DFT results

r²SCAN gives ScTa5C6 (C2/m) a reflectance (450 nm) of 27 %, a reflectance (550 nm) of 35 %, a reflectance (633 nm) of 53 % and a reflectance (650 nm) of 56 %.
r²SCAN gives Ga2Ni3PtSc2 (P3m1) a reflectance (450 nm) of 47 %, a reflectance (550 nm) of 50 %, a reflectance (633 nm) of 56 % and a reflectance (650 nm) of 58 %.